| Formula | Space group | Theory | Result |
|---|---|---|---|
| orthorhombic La$_{2}$Au | Pnma | DFT-PBE | cell volume 369.6 Å³; number of formula units Z 4 |
| rhombohedral CsFe$_{2}$O$_{3}$Cl | R3m | DFT-PBE | cell volume V (hexagonal axes, 21 atoms) 574.6 Å³ |
| SnPbSeTe | P4/mmm | DFT-PBE | unit cell volume (4 atoms) 127.5 Å³; volume per atom 31.86 Å³ |
| triclinic Bi$_{4}$CoNi$_{3}$O$_{12}$ | P$\bar{1}$ | PBE+U | unit-cell volume 245.8 Å³; number of formula units Z 1 |
| rock-salt CaSe | - | r2SCAN+rVV10 | unit cell volume (8 atoms) 206.2 Å³ |
| arsenopyrite FeAsS | - | PET-MAD-S 1.6 (machine-learned potential) | unit cell volume 170.9 Å³; number of atoms in the cell 12 |
| monoclinic Ca$_{2}$Fe$_{2}$Ge$_{2}$N | C2/m | DFT-r2SCAN | conventional cell volume (Z = 2) 237.3 Å³; volume per atom 16.95 Å³ |
| zircon-type YbVO$_{4}$ | - | r2SCANh | unit cell volume (24 atoms) 307.0 Å³; volume per atom 12.79 Å³ |
| TiTa2Ru3 | P-3m1 | DFT-PBE | cell volume (6 atoms) 93.30 Å³; volume per atom 15.55 Å³ |
| monoclinic Cu$_{4}$ZnCdGe$_{2}$S$_{2}$Se$_{6}$ | Cm | CHGNet 0.3.0 (machine-learned potential) | cell volume V 714.2 Å³; number of formula units Z 2 |
| Co4AuGa5 | P4/mmm | DFT-PBEsol | conventional cell volume (Z = 1) 124.6 Å³ |
| CsInTiCl6 | F-43m | rev-vdW-DF2 | unit cell volume (36 atoms) 1237 Å³; volume per atom 34.35 Å³ |
| monoclinic In$_{2}$TeS$_{4}$ | C2/m | HSE06+D3 | unit-cell volume 383.5 Å³; number of atoms in the cell 14 |
| tetragonal MnBeSi | P4/nmm | r2SCAN+rVV10 | unit-cell volume 66.54 Å³; number of formula units Z 2 |
| rhombohedral V$_{4}$Si$_{3}$Ge | R3 | MS-PBEl | unit cell volume (hexagonal axes) 322.2 Å³; number of formula units Z 3 |
| tetragonal FePt$_{5}$Zn$_{4}$ | P4/mmm | DFT-HSE06 | unit cell volume (10 atoms) 143.0 Å³ |
| monoclinic TiTa$_{8}$Nb$_{2}$ | C2/m | DFT-r2SCAN | volume of the conventional unit cell (Z = 2) 395.1 Å³ |
| rhombohedral GaAl$_{4}$P$_{2}$As$_{3}$ | R3m | DFT-HSE06 | conventional cell volume (hexagonal axes) 655.1 Å³; number of atoms in the cell 30; volume per atom 21.84 Å³ |
| hexagonal TiNbCo$_{6}$ | P$\bar{6}$m2 | DFT-PBEsol | cell volume V 90.36 Å³; number of formula units Z 1; volume per atom 11.30 Å³ |
| hexagonal HgSbTe$_{2}$ | P$\bar{6}$m2 | SevenNet-0 (machine-learned potential) | cell volume V (4 atoms) 151.7 Å³ |
| monoclinic Fe$_{7}$Ni | P2/m | DFT-PBEsol | cell volume (Z = 1) 87.48 Å³; volume per atom 10.93 Å³ |
| monoclinic PbSi$_{2}$Ge$_{3}$ | Cm | MACE-MPA-0 (machine-learned potential) | conventional cell volume (24 atoms) 590.2 Å³ |
| monoclinic Pb$_{3}$Sn$_{3}$Se$_{2}$Te$_{4}$ | C2/m | MS-B86bl | cell volume (Z = 2) 761.1 Å³ |
| orthorhombic Hf$_{4}$N | Cmmm | r2SCAN+rVV10+SOC | volume of the conventional unit cell 183.2 Å³; number of formula units Z 2; volume per atom 18.32 Å³ |